Within DFT (r2SCAN), BaAgF$_{4}$ (barium silver fluoride) (I4/mcm, tetragonal) (remark: without LO-TO splitting) is found to have a maximum zone-center phonon frequency (no LO-TO splitting) of 436 cm^-1.